Task: estimate the DFT (PBE) result for ordered Al$_{0.75}$In$_{0.25}$Sb [#215].
Answer: calculated band gap 0.8 eV

Q: What does DFT (PBE) give for BaCaDy2Se4S [Cmcm]?
A: The crystallographic density D$_x$ is 5.57 g/cm³.

Task: estimate the r²SCAN, of the electrons alone, at long wavelengths result for BaLa$_2$Ti$_3$O$_{10}$ [#63].
Answer: refraction index 2.233 and birefringence Δn 0.108

Task: estimate the DFT (PBEsol) result for KAg3Cl4 [Pm-3m].
Answer: average high-frequency dielectric constant 4.603, orientationally averaged refractive index in the long-wavelength limit 2.146 and birefringence (n$_e$ − n$_o$) 0.000

Task: estimate the r2SCAN meta-GGA result for WReB [#180] (NM calculation).
Answer: heat of formation -0.3 eV/atom

Q: What does HSE06 hybrid DFT give for CsAgO [#139]?
A: The calculated band gap is 2.8 eV.

Task: estimate the r²SCAN+rVV10 result for Pd5GeTe2 [I4/mmm].
Answer: crystallographic density D$_x$ 9.40 g/cm³, energy relative to competing phases 78 meV/atom, cohesive energy (E$_{coh}$) 4.28 eV/atom and DOS at the Fermi level 0.32 per eV per atom

Q: What does r2SCAN meta-GGA give for NaNbS2 [P63/mmc] (-1% uniaxial strain along [0001])?
A: The CBM effective mass is 0.58 m0.

Task: estimate the DFT-LDA result for the (001) surface of PdSe2 [Pa-3] (6.3 Å film) (remark: doubtful: it includes the strain energy of another functional's geometry).
Answer: surface energy 0.5 J/m2

Measurements on unstrained AlAs (F-43m) find a hole mobility of 105 cm²/(V s) (300 K). Measurements on unstrained AlAs (zincblende, F-43m) find an electron mobility of 280 cm²/(V s) (300 K).
Task: estimate the PBEsol on HSE06 bands + SOC result for B3 AlAs (under biaxial strain of -0.8% in the (110) plane).
Answer: direction-averaged μ$_e$ at 300 K 488.5 cm²/(V s), electron mobility at 300 K averaged over directions in the strained plane 399.8 cm²/(V s), μ$_e$ at 300 K (⊥ strained plane) 666.0 cm²/(V s), one-third of the trace of the hole mobility tensor at 300 K 260.3 cm²/(V s), average hole mobility in the strained plane at 300 K 333.9 cm²/(V s) and μ$_h$ (300 K, perpendicular to the strained plane) 113.1 cm²/(V s)

Q: What does r2SCAN meta-GGA give for Y$_3$Pt$_2$AgIn$_3$ [#189]?
A: The crystallographic density D$_x$ is 9.30 g/cm³, the energy relative to competing phases is -17 meV/atom, the cohesive energy (E$_{coh}$) is 4.69 eV/atom and the DOS at the Fermi level is 0.44 per eV per atom.

As measured, Rb2S (Fm-3m) has a density of 2.912 g/cm³ (given as specific gravity) and a cohesive energy of 2.75 eV per atom (heats of formation).
Task: estimate the r²SCAN+rVV10 result for antifluorite Rb$_2$S [#225].
Answer: crystallographic density D$_x$ 2.95 g/cm³, energy relative to competing phases -423 meV/atom and cohesive energy (E$_{coh}$) 2.81 eV/atom